[PET-OMAD-S (machine-learned potential)] NaKTeBr2Cl4 in C2: volume of the conventional unit cell (18 atoms) = 586.6 Å³, volume per atom = 32.59 Å³
[r²SCAN] Ba5YC6 in C2/m: unit cell volume = 568.5 Å³, number of atoms in the cell = 24, volume per atom = 23.69 Å³
[r²SCAN] NiW4B4H in Immm: volume of the unit cell = 190.4 Å³, number of atoms in the cell = 20, volume per atom = 9.520 Å³
[GGA-PBEsol] In2NbVO8 in P2: cell volume = 137.6 Å³, number of formula units Z = 1
[r²SCAN] Cs2Cd2SbBi in P4mm: unit cell volume = 229.2 Å³, number of formula units Z = 1
[GGA-PBEsol] Sn7C in Cm: volume of the unit cell = 457.8 Å³, number of formula units Z = 2
[GGA-PBE] SnRuSr2O6 in I4/m (remark: not the ground state): conventional cell volume (20 atoms) = 264.0 Å³
[r²SCAN+U] rhombohedral gadolinium chromium borate: cell volume (hexagonal axes) = 586.2 Å³, number of atoms in the cell = 60